{"formula": "NiSb3", "sg": "Im-3", "xc": "r2SCAN", "wavelength (dip in reflectance) [nm]": 460, "reflectance (dip in reflectance) [%]": 54}
{"formula": "1T-PdS2", "sg": "P-3m1", "xc": "r²SCAN+rVV10", "wavelength (dip in reflectance) [nm]": 700, "reflectance (dip in reflectance) [%]": 54}
{"formula": "monoclinic HgBiN", "sg": "No. 12", "xc": "r²SCAN+rVV10", "wavelength (dip in reflectance) [nm]": 480, "reflectance (dip in reflectance) [%]": 39}
{"formula": "triclinic Al7Ag", "sg": "No. 2", "xc": "r2SCAN", "wavelength (dip in reflectance) [nm]": 670, "reflectance (dip in reflectance) [%]": 82}
{"formula": "orthorhombic RuI2Cl", "sg": "No. 38", "xc": "r²SCAN+rVV10", "wavelength (dip in reflectance) [nm]": 610, "reflectance (dip in reflectance) [%]": 28}
{"formula": "tetragonal ZnMoTi2", "sg": "No. 123", "xc": "r2SCAN", "wavelength (dip in reflectance) [nm]": 570, "reflectance (dip in reflectance) [%]": 51}
{"formula": "tetragonal Rh2MnTi", "sg": "No. 123", "xc": "r2SCAN", "wavelength (dip in reflectance) [nm]": 560, "reflectance (dip in reflectance) [%]": 50}
{"formula": "trigonal In2Pd4Zr3", "sg": "No. 164", "xc": "r2SCAN", "wavelength (dip in reflectance) [nm]": 470, "reflectance (dip in reflectance) [%]": 41}
{"formula": "Y3AlSi3", "sg": "Cmcm", "xc": "r2SCAN", "wavelength (dip in reflectance) [nm]": 460, "reflectance (dip in reflectance) [%]": 46}
{"formula": "cubic CrMo2V", "sg": "No. 225", "xc": "r2SCAN", "wavelength (dip in reflectance) [nm]": 420, "reflectance (dip in reflectance) [%]": 57}
{"formula": "Sc4Pd2CuAu", "sg": "R-3m", "xc": "r2SCAN", "wavelength (dip in reflectance) [nm]": 490, "reflectance (dip in reflectance) [%]": 21}
{"formula": "rhombohedral PaHICl", "sg": "No. 160", "xc": "r²SCAN+rVV10", "wavelength (dip in reflectance) [nm]": 590, "reflectance (dip in reflectance) [%]": 8}
{"formula": "V3Sn", "sg": "Pm-3n", "xc": "r2SCAN", "wavelength (dip in reflectance) [nm]": 460, "reflectance (dip in reflectance) [%]": 52}
{"formula": "hexagonal AgZrSi", "sg": "No. 187", "xc": "r2SCAN", "wavelength (dip in reflectance) [nm]": 400, "reflectance (dip in reflectance) [%]": 46}
{"formula": "hexagonal Sn3Rh2Ti3", "sg": "No. 189", "xc": "r2SCAN", "wavelength (dip in reflectance) [nm]": 460, "reflectance (dip in reflectance) [%]": 49}
{"formula": "orthorhombic Bi3Cs2", "sg": "No. 69", "xc": "r²SCAN+rVV10", "wavelength (dip in reflectance) [nm]": 480, "reflectance (dip in reflectance) [%]": 30}